First-principles data

Formula  Symmetry  Theory  Result
intermetallic Ta9Cu  No. 65  PBEsol  unit cell volume 342.5 Å³; number of atoms in the cell 20
zirconium gold mercury carbide Zr4AuHgC2  No. 187  PBEsol  unit cell volume 136.0 Å³; number of atoms in the cell 8; volume per atom 17.00 Å³
ordered Cs0.5Na0.5InTe2  No. 124  r2SCAN+rVV10  unit cell volume (16 atoms) 552.5 Å³; volume per atom 34.53 Å³
KSiB5  No. 99  r2SCAN+rVV10  volume of the conventional unit cell 87.01 Å³; number of formula units Z 1
PbGeO4  No. 65  MACE-MPA-0 (machine-learned potential)  unit cell volume 145.6 Å³; number of atoms in the cell 12
rock-salt NbC  No. 225  PBE  unit cell volume (8 atoms) 90.27 Å³
Bi2SbAsSe2Te4  Pm  rVV10  volume of the unit cell (10 atoms) 321.5 Å³
terbium zinc phosphide Tb16ZnP15  No. 229  r2SCAN  unit-cell volume (64 atoms) 1483 Å³
Au2Tl2I3Br5  P1  rVV10  unit-cell volume 426.1 Å³; number of formula units Z 1
LiCa4GaAs2Te3  No. 10  r2SCAN+rVV10  cell volume 590.5 Å³; number of formula units Z 2; volume per atom 26.84 Å³
Al3As2Sb  P3m1  CHGNet 0.3.0 (machine-learned potential)  unit cell volume 151.8 Å³; number of formula units Z 1
K2Te  Cmcm  PBEsol  cell volume V (12 atoms) 455.1 Å³
GeSe·2H2O  No. 36  r2SCAN+D4  volume of the unit cell 372.2 Å³; number of atoms in the cell 32; volume per atom 11.63 Å³
orthorhombic tridymite (SiO2)  No. 20  PBE  unit cell volume (24 atoms) 375.8 Å³
hafnium titanium germanide HfTiGe  No. 189  r2SCAN  volume of the conventional unit cell (Z = 3) 158.8 Å³; volume per atom 17.65 Å³
intermetallic SrPt2Cu3  No. 191  r2SCAN  conventional cell volume 101.5 Å³; number of formula units Z 1